r2SCAN predicts that KCu$_{3}$Cd(CN)$_{6}$ (space group C2) has a unit cell volume of 657.2 Å³ and a number of formula units Z of 2.
PET-OMat-S (machine-learned potential) predicts that Sc2RuAl (space group Fm-3m) has a unit cell volume (Z = 4) of 286.3 Å³.
PET-MAD-S 1.6 (machine-learned potential) gives MgAuZn$_{2}$ (space group I4/mmm) a unit cell volume of 126.4 Å³ and a number of formula units Z of 2.
r²SCAN+D3(BJ)-ATM gives MgCd5S2Te4 (space group P3m1) a unit cell volume of 372.3 Å³ and a number of atoms in the cell of 12.
PBEsol predicts that WHfS$_{4}$ (space group I$\bar{4}$) has a unit cell volume of 267.1 Å³, a number of atoms in the cell of 12 and a volume per atom of 22.26 Å³.
PET-OMat-S (machine-learned potential) predicts that Hf$_{4}$NbMoC$_{6}$ (space group C2/m) has a unit cell volume of 285.7 Å³ and a number of atoms in the cell of 24.
r2SCAN gives HfTi$_{2}$VSi$_{8}$ (space group Pm) a unit cell volume (Z = 1) of 172.7 Å³ and a volume per atom of 14.39 Å³.
HSEsol gives n = 2 Ruddlesden–Popper Sr$_{3}$Ti$_{2}$O$_{7}$ a unit cell volume (Z = 2) of 299.8 Å³ and a volume per atom of 12.49 Å³.
r2SCAN predicts that Zr$_{2}$NbMoN$_{4}$ (space group Pmm2) has a unit cell volume (Z = 1) of 89.11 Å³.
r2SCAN predicts that manganese(II) oxide (space group P6$_{3}$/mmc) has a unit cell volume (Z = 10) of 215.2 Å³.
rev-vdW-DF2 gives CdZnHg$_{2}$STe$_{3}$ (space group Amm2) a unit cell volume (16 atoms) of 515.7 Å³.
r2SCAN predicts that Na$_{2}$CuO$_{2}$ (space group Immm) has a unit cell volume of 129.3 Å³ and a number of atoms in the cell of 10.